Formula	Symmetry	Case	Functional	Remark	Result	expt.
TlBe₂(BO₃)F₂	R32	-	DFT (r2SCAN)	signs depend on the cell's orientation	e11 -0.05 C/m²; e14 -0.01 C/m²	-
Cr3Ru on amorphous HfO2	-	-	r²SCAN with HSE06 band edges	a learned potential made the glass; doubtful	Φ_Bp 3.842 eV	-
Tm₅S₇	C2/m	(101) face	r²SCAN+rVV10	-	surface energy σ 0.9 J/m^2	-
amorphous GaGeTe (atomic ratio Ga:Ge:Te = 16:18:66)	-	-	r²SCAN+rVV10	a learned potential made the glass	mass per unit volume 5.389 g/cm³; tensile modulus 23.508 GPa; average coordination number 2.900; mean nearest-neighbour bond distance 2.687 Å; formation energy relative to the pure elements -0.080 eV per atom	-
BaCa₃Al₈	R3m	-	DFT (r2SCAN)	metallic, and in good metals electrons carry most of the heat	ratio of bulk modulus to shear modulus 1.44; longitudinal elastic wave velocity (v_l) 5.98 km s⁻¹; transverse wave speed c_T 3.59 km s⁻¹; average elastic wave velocity v_m 3.97 km s⁻¹; T_Debye 420 K; minimum lattice thermal conductivity κ_min 0.92 W/(m·K)	-
hexagonal perovskite RbMgH₃	P6₃/mmc	-	DFT (r2SCAN)	-	average on-site harmonic force constant for rubidium 46 N/m; average on-site harmonic force constant for magnesium 104 N/m; average on-site harmonic force constant for hydrogen 46 N/m	-
La3Pd13B2	P6/mmm	-	DFT (r2SCAN)	-	intensity reflection coefficient at 450 nm 54 %; intensity reflection coefficient at 550 nm 55 %; intensity reflection coefficient at 633 nm 55 %; intensity reflection coefficient at 650 nm 55 %	-
Ca₂ZnBiAs	P2₁/m	-	r²SCAN+rVV10	-	Ca phonon band center 152 cm^-1; Zn phonon band center 136 cm^-1; Bi phonon band center 71 cm^-1; As phonon band center 150 cm^-1	-
Ca4PdPt3	P4/mmm	-	DFT (r2SCAN)	-	perceptual lightness L* 87; color coordinate a* 1; CIELAB b* (+ yellow, − blue) 10; chroma in the CIE L*a*b* colour space 10	-
Ba2TiTaO6	P4/mmm	-	DFT (r2SCAN)	-	shear modulus 110 GPa; tensile modulus 272 GPa	-
K₃(SeO₄)F	I4/mcm	-	DFT (r2SCAN)	-	bulk modulus B_0 32 GPa	-
α-V₅As₃	-	-	DFT (r2SCAN)	-	shear modulus 91.0 GPa; tensile modulus 216 GPa; Poisson's ratio ν 0.19; crystal density 7.17 g/cm³; inverse volume compressibility 116 GPa; A_U 0.07	-
Sc₃In	Pmmn	-	DFT (r2SCAN)	-	EFG tensor eigenvalue V_zz for In 4.38 ×10²¹ V/m²; electric field gradient asymmetry η at the indium nucleus 0.30; abs(C_Q) for In 81.7 MHz; highest nuclear quadrupole resonance frequency of indium 13.5 MHz	-
defect chalcopyrite CdAl₂Te₄	-	antisite tellurium on the aluminum sublattice (TeAl), site 2b at 0 0 0.5, in the growth that favours it most	r²SCAN+rVV10 with HSE06 band edges	-	E_form at the VBM (q = +2) 0.59 eV; E_form at the VBM (q = +1) 0.54 eV; E_form at the VBM (q = 0) 1.51 eV; E_form at the VBM (q = -1) 2.97 eV; E_form at the VBM (q = -2) 5.12 eV	-
Cu₃InRh₂O₆	C2/m	-	PET-OMAD-S (machine-learned potential)	-	bulk modulus B_0 159 GPa	-
SmSI	R3̄m	-	r²SCAN+rVV10 and r²SCAN	-	frequency of the strongest IR mode 256 cm^-1; infrared intensity I_IR of the strongest IR-active phonon 602 km/mol; total infrared absorption intensity 801 km/mol; highest LO frequency of the IR-active modes 311 cm^-1	-
Ga₇Te₁₀	R32	-	DD-r²SCANH with spin-orbit coupling	-	calculated band gap 1.6 eV	-
Li₂BiSbS₄	P2/m	-	DFT (r2SCAN)	-	CBM effective mass 0.30 mₑ	-
Mo	Im-3m	-	revPBE	-	stiffness matrix element C33 453 GPa; stiffness matrix element C44 98.6 GPa; stiffness matrix element C66 98.6 GPa	C44 = 109 GPa (bcc, single crystal)
laurionite-type Ba(OH)I	-	-	r²SCAN+rVV10	-	ratio of bulk modulus to shear modulus 2.09; longitudinal elastic wave velocity (v_l) 2.94 km s⁻¹; transverse wave speed c_T 1.59 km s⁻¹; average elastic wave velocity v_m 1.77 km s⁻¹; T_Debye 182 K; minimum lattice thermal conductivity κ_min 0.40 W/(m·K)	-
LiGaCl₃	Pnma	-	DFT (r2SCAN)	-	calculated band gap 4.4 eV	-
MnFe₄Pt₄Ni	P4mm	-	SevenNet-0 (machine-learned potential)	not the ground state	Voigt–Reuss–Hill shear modulus 76.29 GPa; isotropic Young's modulus in the Voigt–Reuss–Hill (VRH) scheme 196.7 GPa; stiffness matrix element C11 259.9 GPa; stiffness matrix element C12 101.7 GPa; stiffness matrix element C13 102.4 GPa; stiffness matrix element C33 266.8 GPa	-
ICl₃	P1̄	-	rev-vdW-DF2	-	hole conductivity effective mass (directional harmonic mean) 2.075 mₑ	-
RbNa2Au3Sb2	R-3m	-	DFT-PBEsol	-	atomic volume 26 A^3/atom	-